r²SCAN gives Y vacancy in amorphous Y2O3 (mean over sites, Fermi level at the valence band's top, against hcp Y) (remark: the same calculation in HSE06 failed its lab check; a learned potential made the glass) a formation energy for q = -1 of 11.82 eV, a formation energy for q = -2 of 12.79 eV and a formation energy for q = -3 of 13.72 eV.